Simulation summary

Calculations on W2Cr4Al3C3 (C2/c, no. 15) with r²SCAN yield a mean Bader charge (W) of 0.37 e, a mean Bader charge (Cr) of 0.59 e, a mean Bader charge (Al) of 0.53 e and a mean Bader charge (C) of -1.57 e. With r²SCAN, we obtain for SrZnGe (P63/mmc) a mean Bader charge (Sr) of 1.40 e, a mean Bader charge (Zn) of -0.13 e and a mean Bader charge (Ge) of -1.27 e. Calculations on NbV3Mo6 (P-1) with r²SCAN yield a mean Bader charge (Nb) of 0.33 e, a mean Bader charge (V) of 0.57 e and a mean Bader charge (Mo) of -0.34 e. Calculations on AgPd3Te6 (R3, no. 146) with r2SCAN+rVV10 yield a mean Bader charge (Ag) of 0.14 e, a mean Bader charge (Pd) of -0.14 e and a mean Bader charge (Te) of 0.05 e. Calculations on CaCu5In2 (Immm, no. 71) with r²SCAN yield a mean Bader charge (Ca) of 1.39 e, a mean Bader charge (Cu) of -0.32 e and a mean Bader charge (In) of 0.11 e. Calculations on MgGa2Se2S2 (R-3m) with r2SCAN+rVV10 yield a mean Bader charge (Mg) of 1.70 e, a mean Bader charge (Ga) of 1.15 e, a mean Bader charge (Se) of -0.74 e and a mean Bader charge (S) of -1.27 e. Calculations on ZnTe (Cmcm, no. 63) with r2SCAN+rVV10 yield a mean Bader charge (Zn) of 0.59 e and a mean Bader charge (Te) of -0.59 e. Calculations on ordered Hf0.5Ti0.5Mo2 (F-43m, no. 216) with r²SCAN yield a mean Bader charge (Hf) of 1.41 e, a mean Bader charge (Ti) of 1.33 e and a mean Bader charge (Mo) of -0.68 e. With r2SCAN+U, we obtain for LiMg14MnO16 (Pmmm, no. 47) a mean Bader charge (Li) of 0.90 e, a mean Bader charge (Mg) of 1.74 e, a mean Bader charge (Mn) of 1.78 e and a mean Bader charge (O) of -1.69 e. Calculations on Rb3AgMn2Br8 (P-3m1, no. 164) with r2SCAN+U+rVV10 yield a mean Bader charge (Rb) of 0.88 e, a mean Bader charge (Ag) of 0.55 e, a mean Bader charge (Mn) of 1.29 e and a mean Bader charge (Br) of -0.72 e. With r²SCAN, we obtain for Sc2HfCu4Ge4 (Immm, no. 71) a mean Bader charge (Sc) of 1.56 e, a mean Bader charge (Hf) of 1.59 e, a mean Bader charge (Cu) of -0.25 e and a mean Bader charge (Ge) of -0.93 e. Calculations on Hf2ZrIrN (Cmcm, no. 63) with r²SCAN yield a mean Bader charge (Hf) of 1.63 e, a mean Bader charge (Zr) of 1.34 e, a mean Bader charge (Ir) of -2.63 e and a mean Bader charge (N) of -1.96 e. With r2SCAN+rVV10, we obtain for Ag2InTe3 (Cc, no. 9) a mean Bader charge (Ag) of 0.13 e, a mean Bader charge (In) of 0.80 e and a mean Bader charge (Te) of -0.35 e. Calculations on K3Ce2ZrSe6 (C2/m, no. 12) with r2SCAN+rVV10 yield a mean Bader charge (K) of 0.79 e, a mean Bader charge (Ce) of 1.77 e, a mean Bader charge (Zr) of 1.87 e and a mean Bader charge (Se) of -1.30 e. Calculations on RbDyZnTe3 (Cmcm, no. 63) with r2SCAN+rVV10 yield a mean Bader charge (Rb) of 0.80 e, a mean Bader charge (Dy) of 1.79 e, a mean Bader charge (Zn) of 0.52 e and a mean Bader charge (Te) of -1.04 e. With r²SCAN, we obtain for Ba2CuGa (P21/m, no. 11) a mean Bader charge (Ba) of 1.03 e, a mean Bader charge (Cu) of -0.91 e and a mean Bader charge (Ga) of -1.14 e. With r²SCAN, we obtain for Ba5Cu2 (C2/c) a mean Bader charge (Ba) of 0.66 e and a mean Bader charge (Cu) of -1.65 e. Calculations on Mn7O12 (Im-3, no. 204) with r2SCAN+U yield a mean Bader charge (Mn) of 1.93 e and a mean Bader charge (O) of -1.13 e. With r2SCAN+rVV10, we obtain for Ba2BiSbTe5 (Cmc21) a mean Bader charge (Ba) of 1.41 e, a mean Bader charge (Bi) of 0.84 e, a mean Bader charge (Sb) of 0.54 e and a mean Bader charge (Te) of -0.84 e. Calculations on NaAmO2 (I41/amd, no. 141) with r²SCAN yield a mean Bader charge (Na) of 0.86 e, a mean Bader charge (Am) of 1.92 e and a mean Bader charge (O) of -1.39 e. Calculations on Nb4GaGeC2 (P-6m2, no. 187) with r²SCAN yield a mean Bader charge (Nb) of 1.34 e, a mean Bader charge (Ga) of -0.71 e, a mean Bader charge (Ge) of -0.90 e and a mean Bader charge (C) of -1.86 e. Calculations on Fr2U3S6 (C2/m, no. 12) with r2SCAN+rVV10 yield a mean Bader charge (Fr) of 0.82 e, a mean Bader charge (U) of 1.99 e and a mean Bader charge (S) of -1.27 e. Calculations on MgCo2In5 (P42/m, no. 84) with r²SCAN yield a mean Bader charge (Mg) of 1.51 e, a mean Bader charge (Co) of -0.72 e and a mean Bader charge (In) of -0.01 e. Calculations on LiMg2Tl (Fm-3m, no. 225) with r²SCAN yield a mean Bader charge (Li) of 0.85 e, a mean Bader charge (Mg) of 1.36 e and a mean Bader charge (Tl) of -3.58 e. With r2SCAN+rVV10, we obtain for CaMnTe2 (P-3m1) a mean Bader charge (Ca) of 1.44 e, a mean Bader charge (Mn) of 1.03 e and a mean Bader charge (Te) of -1.24 e. Calculations on double perovskite Sr2ScSbO6 (P21/c, no. 14) with r²SCAN yield a mean Bader charge (Sr) of 1.63 e, a mean Bader charge (Sc) of 2.11 e, a mean Bader charge (Sb) of 3.07 e and a mean Bader charge (O) of -1.41 e. With r2SCAN+rVV10, we obtain for C7H3CdNO4 (P21/c) a mean Bader charge (Cd) of 1.41 e, a mean Bader charge (C) of 0.66 e, a mean Bader charge (O) of -1.25 e, a mean Bader charge (N) of -1.31 e and a mean Bader charge (H) of 0.10 e. With r²SCAN, we obtain for Ni2Ir (Cmcm, no. 63) a mean Bader charge (Ni) of 0.20 e and a mean Bader charge (Ir) of -0.40 e. With r²SCAN, we obtain for PdIn2 (Fm-3m) a mean Bader charge (Pd) of -0.93 e and a mean Bader charge (In) of 0.46 e. Calculations on C34H26Co2N8O10 (P-1, no. 2) with r2SCAN+rVV10 yield a mean Bader charge (Co) of 1.34 e, a mean Bader charge (C) of 0.45 e, a mean Bader charge (O) of -1.25 e, a mean Bader charge (N) of -1.35 e and a mean Bader charge (H) of 0.20 e. Calculations on K3InBi2 (Ibam, no. 72) with r2SCAN+rVV10 yield a mean Bader charge (K) of 0.74 e, a mean Bader charge (In) of 0.27 e and a mean Bader charge (Bi) of -1.25 e. With r²SCAN, we obtain for AgVO3 (Cmcm, no. 63) a mean Bader charge (Ag) of 0.80 e, a mean Bader charge (V) of 2.28 e and a mean Bader charge (O) of -1.03 e.